First-principles data

intermetallic CoPt₈ in I4/mmm, No. 139 by phonons alone in PBEsol, with the spins held in order, at 300 K => electron MFP for e-ph scattering ℓ_e-ph(300 K) 8.9 nm, phonon-limited electrical resistivity at 300 K 9.91 μΩ·cm